Simulation summary

Q: What does DFT (PBEsol) give for MoWCO (space group P3m1)?
A: The unit cell volume is 47.68 Å³ and the number of atoms in the cell is 4.

Q: What does DFT-LDA give for InN3Sc2 (space group I4/mmm, no. 139)?
A: The conventional cell volume (Z = 2) is 136.0 Å³ and the volume per atom is 11.34 Å³.

Q: What does DFT-LDA give for gold (Au)?
A: The cell volume V is 66.71 Å³, the number of atoms in the cell is 4 and the volume per atom is 16.68 Å³.

Task: estimate the r2SCAN meta-GGA result for Nb2Au12ZnNi (space group I4/mmm).
Answer: cell volume V 544.4 Å³ and number of formula units Z 2

Q: What does r2SCAN meta-GGA give for Co2InY (space group Pmma, no. 51)?
A: The volume of the unit cell is 145.3 Å³ and the number of formula units Z is 2.

Task: estimate the MACE-MPA-0 (machine-learned potential) result for lanthanum niobate (LaNbO4) (space group Pmc21, no. 26).
Answer: volume of the conventional unit cell (Z = 2) 171.3 Å³ and volume per atom 14.27 Å³

Task: estimate the PET-OMAD-S (machine-learned potential) result for dinickel boride (Ni2B) (space group I4/mcm, no. 140).
Answer: unit cell volume (12 atoms) 101.9 Å³ and volume per atom 8.489 Å³

Q: What does r2SCAN+D3(BJ)-ATM give for BiBr6KNa2 (space group R3, no. 146)?
A: The conventional cell volume (hexagonal axes) is 991.3 Å³ and the number of atoms in the cell is 30.

Task: estimate the DFT (PBEsol) result for alpha-silver aluminate.
Answer: unit cell volume (hexagonal axes, 12 atoms) 131.4 Å³

Task: estimate the r2SCAN meta-GGA result for NbTa4Mo (space group C2/m).
Answer: volume of the conventional unit cell 211.4 Å³ and number of formula units Z 2

Q: What does HSE06 hybrid DFT give for MgO2V (space group P4/m, no. 83)?
A: The unit cell volume is 192.8 Å³ and the number of atoms in the cell is 20.

Task: estimate the DFT (PBEsol) result for AgFr2I6Mo (space group Fm-3m, no. 225).
Answer: cell volume V 1522 Å³, number of formula units Z 4 and volume per atom 38.04 Å³

Q: What does r2SCAN+rVV10 give for RbAgSe (space group Pnma)?
A: The unit-cell volume is 447.0 Å³ and the number of atoms in the cell is 12.

Q: What does HSE06 hybrid DFT give for NbNi2Si3 (space group P-4m2, no. 115)?
A: The cell volume is 84.23 Å³ and the number of formula units Z is 1.

Task: estimate the r2SCAN meta-GGA result for Cl5Cs2GeI (space group I4mm, no. 107).
Answer: conventional cell volume (18 atoms) 599.7 Å³

Q: What does TM give for PtSi2 (space group Fm-3m, no. 225)?
A: The cell volume is 189.0 Å³ and the number of formula units Z is 4.